DFT results

Q: What does r2SCAN give for rock-salt MnTe?
A: The volume of the unit cell (Z = 4) is 197.8 Å³.

Q: What does PBEsol give for CuScSeTe (No. 160)?
A: The volume of the unit cell (hexagonal axes) is 314.2 Å³ and the number of formula units Z is 3.

Q: What does r2SCAN+U give for Co2Fe3O24P6W (No. 146)?
A: The volume of the unit cell (hexagonal axes, 108 atoms) is 1317 Å³.

Q: What does PBE give for LiC (lithium carbide) (No. 187)?
A: The volume of the unit cell (Z = 1) is 16.57 Å³.

Task: estimate the SevenNet-l3i5 (machine-learned potential) result for NbBiO5 (niobium bismuth oxide) (No. 9).
Answer: volume of the unit cell (Z = 4) 379.2 Å³ and volume per atom 13.54 Å³

Task: estimate the HSE06 result for MgZn3Te4 (magnesium zinc telluride) (No. 6).
Answer: volume of the unit cell 241.6 Å³, number of atoms in the cell 8 and volume per atom 30.20 Å³

Q: What does LDA give for Sr2AgAl (P4/mmm)?
A: The volume of the unit cell is 110.6 Å³ and the number of atoms in the cell is 4.

Task: estimate the TPSSh result for Cs2TiClBr5 (I4mm).
Answer: volume of the unit cell 670.6 Å³ and number of formula units Z 2

Task: estimate the GFN1-xTB (tight binding) result for As2In3P (No. 156).
Answer: volume of the unit cell 330.3 Å³ and number of formula units Z 2

Task: estimate the r2SCAN result for InGaB4 (indium gallium boride) (No. 71).
Answer: volume of the unit cell 127.6 Å³, number of formula units Z 2 and volume per atom 10.63 Å³

Task: estimate the HSE06 result for Ba4Zr3Se10 (barium zirconium selenide) (No. 139).
Answer: volume of the unit cell (34 atoms) 1016 Å³

Q: What does PBE give for Cs3Bi intermetallic (No. 198)?
A: The volume of the unit cell (16 atoms) is 873.0 Å³.